## K2TcI2Cl4 (space group C2/m)
r²SCAN+rVV10 results
energy above hull: 18 meV/atom
cohesive energy: 3.27 eV/atom
density: 3.46 g/cm³
formation energy with spin-orbit coupling: -1.419 eV/atom

## Na4SnO4 (space group P-1)
r²SCAN results
energy above hull: 26 meV/atom
cohesive energy: 3.81 eV/atom
density: 3.42 g/cm³
formation energy with spin-orbit coupling: -1.708 eV/atom

## KNa2PO3S (space group Cm)
r²SCAN results
energy above hull: 14 meV/atom
cohesive energy: 4.31 eV/atom
density: 2.48 g/cm³

## Li2MnAlS4 (space group P2/m)
r²SCAN results
energy above hull: 47 meV/atom
cohesive energy: 4.00 eV/atom
density: 2.89 g/cm³